Simulation summary

SrPt2Zn3 in P6/mmm by PBEsol → volume of the conventional unit cell 108.1 Å³, number of atoms in the cell 6, volume per atom 18.01 Å³
Au₂Sn₂Bi in #194 by r2SCAN → volume of the conventional unit cell 253.2 Å³, number of atoms in the cell 10, volume per atom 25.32 Å³
hcp Zn by PBEsol → volume of the conventional unit cell 28.29 Å³, number of atoms in the cell 2
A15 Nb₃Rh by LAK → volume of the conventional unit cell (Z = 2) 144.6 Å³
PaSb in #225 by r2SCAN → volume of the conventional unit cell (Z = 4) 234.1 Å³
Zr8O2N7 in P3m1 by r2SCAN → volume of the conventional unit cell 208.1 Å³, number of formula units Z 1
SrCu₂PbSb₂ in #164 by HSE06 → volume of the conventional unit cell 153.6 Å³, number of atoms in the cell 6
TaRh₄Al₅ in #123 by PET-OMAD-S (machine-learned potential) → volume of the conventional unit cell 137.4 Å³, number of atoms in the cell 10
kappa-Zr₉Mo₄P by r2SCAN → volume of the conventional unit cell (28 atoms) 572.3 Å³
HgReO₄ in #148 by r²SCAN+rVV10 → volume of the conventional unit cell (hexagonal axes, 36 atoms) 672.8 Å³, volume per atom 18.69 Å³
Ca₂LaIrO₆ in #14 by r2SCAN → volume of the conventional unit cell 274.0 Å³, number of formula units Z 2
Cs2TiI6 in Fm-3m by rev-vdW-DF2 → volume of the conventional unit cell 1480 Å³, number of atoms in the cell 36
Ba2La3Ti3NbO15 in P3c1 by r2SCAN → volume of the conventional unit cell (48 atoms) 636.0 Å³
CaMgHg₂Al₂ in #164 by SevenNet-0 (machine-learned potential) → volume of the conventional unit cell 133.8 Å³, number of atoms in the cell 6
Si₂Se₃S in #5 by SevenNet-l3i5+D3(BJ) (machine-learned potential) → volume of the conventional unit cell 288.9 Å³, number of formula units Z 2, volume per atom 24.07 Å³
CaCdNi₄O₈ in #216 by LDA → volume of the conventional unit cell (56 atoms) 590.4 Å³, volume per atom 10.54 Å³
BaGaBi in #156 by PBEsol → volume of the conventional unit cell 97.64 Å³, number of formula units Z 1
LuAt3 in Cmcm by r²SCAN+D3(BJ) → volume of the conventional unit cell (16 atoms) 674.8 Å³
Hf2CSe2 in I4/mmm by r²SCAN+D3(BJ) → volume of the conventional unit cell 221.6 Å³, number of formula units Z 2, volume per atom 22.16 Å³
AgZr₂ in #139 by PBE → volume of the conventional unit cell (Z = 2) 128.3 Å³
rock salt YS by optB88-vdW → volume of the conventional unit cell 167.5 Å³, number of atoms in the cell 8, volume per atom 20.94 Å³
C₆H₁₃Cl₂Fe₂NO₁₁ in #9 by r²SCAN+U+rVV10 → volume of the conventional unit cell (Z = 4) 1560 Å³, volume per atom 11.14 Å³
TiPt6Ga in P4/mmm by r2SCAN → volume of the conventional unit cell (Z = 1) 119.9 Å³, volume per atom 14.99 Å³
Na₂ZnSnSe₄ in #82 by r²SCAN+rVV10 → volume of the conventional unit cell 439.4 Å³, number of formula units Z 2
Al₅PAs₄ in #82 by LDA → volume of the conventional unit cell (20 atoms) 439.9 Å³
K₂PbSe₂O₈ in #166 by LDA → volume of the conventional unit cell (hexagonal axes) 560.4 Å³, number of formula units Z 3, volume per atom 14.37 Å³
PtCu₂Al₆ in #164 by PET-OMat-S (machine-learned potential) → volume of the conventional unit cell 149.2 Å³, number of formula units Z 1, volume per atom 16.57 Å³
WSbI in #187 by LDA → volume of the conventional unit cell 136.9 Å³, number of formula units Z 2, volume per atom 22.81 Å³
Zn₃Al₃AsP₂S₃ in #8 by PBEsol → volume of the conventional unit cell 485.8 Å³, number of formula units Z 2
CaAg₂GeSi in #107 by LDA → volume of the conventional unit cell 185.9 Å³, number of atoms in the cell 10
Ga₄As₃P in #215 by PBEsol → volume of the conventional unit cell 175.9 Å³, number of atoms in the cell 8
CuI in #166 by r²SCAN+D4 → volume of the conventional unit cell (hexagonal axes, Z = 12) 655.4 Å³